Simulation summary

Within DFT-r2SCAN, ScHf2Sn (Cmcm) is found to have a plasma energy of 1.98 eV, an RMS Fermi velocity of 2.54 ×10⁵ m/s, a figure of merit ρ0λ of 37.9 ×10⁻¹⁶ Ω m², a smallest principal plasma frequency of 0.97 eV, a max. plasma freq. of 2.65 eV and a ρλ product along the best axis of 22.6 ×10⁻¹⁶ Ω m².
Tl2Fe2Cl7 (Cm) was studied in r2SCAN+U+rVV10 shifted to the HSE06 gap, where its refractive index at 589 nm for light polarized almost perpendicular to the bc plane equals 1.93, its refractive index for 589 nm light polarised parallel to the b-axis equals 1.94 and its n (λ = 589 nm, E at 6° to c) equals 1.96.
Na4Cd2S2TeSe (Cm) was studied in DFT-r2SCAN, where its V/N equals 25.1 Å³/atom.
Within DFT-r2SCAN, CaCuSn (F-43m) is found to have a formation energy per atom of -0.36 eV per atom.
Within r2SCAN+rVV10, amorphous Ge34Te35Se31 (remark: a learned potential made the glass) is found to have a specific mass of 4.91 g/cc.
amorphous Si19Ge16Se65 was studied in DFT-r2SCAN (remark: a learned potential made the glass), where its static dielectric constant equals 7.217.
Within DFT-r2SCAN, Al4GaN4As (I-4m2) (under uniaxial strain of -1.5% in the [001] direction) is found to have an average Poisson strain of 0.563 %.
Within r2SCAN+rVV10, full-Heusler Co2FeGa(100) on cubic PbTiO3(100) is found to have a shortest film–substrate distance of 1.88 Å and an interface dipole barrier of 0.23 eV.
Within DFT-HSE06, TaZrN2 (P-62m) is found to have a theoretical bandgap energy of 0.00 eV.
bcc Cr(111) on trigonal SrZn2As2(0001) was studied in r2SCAN+rVV10 (remark: this method failed a lab check: work of separation), where its separation work equals 2.67 J m-2.
Within r2SCAN+U, Ca2Mn2O7 (P-1) is found to have a bulk modulus B0 of 79 GPa.
Within the study of a defect (r2SCAN, against HSE06's band edges), Al in an interstitial position (Al_i) in delta′-SrSiO3 is found to have a defect formation energy for a midgap Fermi level, minimized over the allowed atomic chemical potentials of 3.02 eV and an interstitial E_f at EF = Eg/2 (elemental chemical potential) of 1.61 eV.
Within r2SCAN + spin-orbit coupling, Sc2MgFe (P4/mmm) is found to have a μ_orb of Sc (spins ∥ c) of -0.002 μB and a Sc orbital magnetic moment (spin quantization axis along a) of -0.003 μB.
Within DFT-r2SCAN, Hf4Ti2Al3C3 (C2/c) is found to have a principal component of the electric field gradient at the titanium site of 2.25 ×10²¹ V/m², a η of the EFG at Ti of 0.13, a magnitude of CQ(Ti) of 13.4 MHz and a highest-frequency Ti NQR line of 2.87 MHz.
Within r2SCAN+rVV10, K6SrBr8 (Fm-3m) is found to have an average QTAIM charge of K of 0.84 e, an average QTAIM charge of Sr of 1.57 e and an average QTAIM charge of Br of -0.83 e.
Within DFT-r2SCAN, Ta6O13 (C2/m) is found to have a colour parameter L* of 56, a CIELAB a* of 5, a CIELAB b* (+ yellow, − blue) of 8 and a colour coordinate C* (CIELAB) of 10.